At the r2SCAN level, MgBe$_2$S$_3$ [#9] shows an isochoric heat capacity (50 K) of 12.6 J/(mol K), an isochoric heat capacity (100 K) of 43.2 J/(mol K), an isochoric heat capacity (200 K) of 93.0 J/(mol K), an isochoric heat capacity (298 K) of 117.6 J/(mol K), an isochoric heat capacity (600 K) of 140.4 J/(mol K) and an isochoric heat capacity (1000 K) of 146.4 J/(mol K).

At the r²SCAN+rVV10 level, h-gallium monotelluride (GaTe) shows an isochoric heat capacity (50 K) of 20.8 J/(mol K), an isochoric heat capacity (100 K) of 36.0 J/(mol K), an isochoric heat capacity (200 K) of 45.4 J/(mol K), an isochoric heat capacity (298 K) of 47.8 J/(mol K), an isochoric heat capacity (600 K) of 49.4 J/(mol K) and an isochoric heat capacity (1000 K) of 49.6 J/(mol K). Experimentally, GaTe (C2/m) has a heat capacity of 49.4 J/(mol K) (298 K).